Computed values

formula & symmetry & theory & magnetic moment [μB/atom] \\
\hline
Nowotny–Juza LiZnN & - & HSE & 0.00 \\
LiSrBi & P6$_3$/mmc & r2SCAN+rVV10 & 0.00 \\
W$_3$P$_2$S$_2$ & R3m & r²SCAN & 0.00 \\
BiRhTe$_3$ & Pnma & GGA-PBE & 0.00 \\
NaCaFe$_4$P$_4$ & Cmmm & r2SCAN+rVV10 & 0.00 \\
Lu2Os3Ir & P63/mmc & r²SCAN & 0.00 \\
CsCl-type NH$_4$Cl & P$\bar{4}$3m & GGA-PBE & 0.00 \\
Ta2O3Cl4 & C2/m & r2SCAN+rVV10 & 0.00 \\